[r2SCAN meta-GGA] PdY3Si3 (Imm2): distance to the convex hull = 62 meV/atom, crystal binding energy relative to isolated atoms = 5.26 eV atom⁻¹, Fermi-level density of states = 0.62 per eV per atom, band-structure Sommerfeld coefficient γ_band = 10.22 mJ/(mol K²), calculated density = 5.11 g cm⁻³
[r2SCAN meta-GGA] Zn8AuPt2 (Immm): distance to the convex hull = 32 meV/atom, crystal binding energy relative to isolated atoms = 2.76 eV atom⁻¹, Fermi-level density of states = 0.25 per eV per atom, band-structure Sommerfeld coefficient γ_band = 6.4 mJ/(mol K²), calculated density = 11.18 g cm⁻³, ΔEf with SOC = -0.334 eV atom⁻¹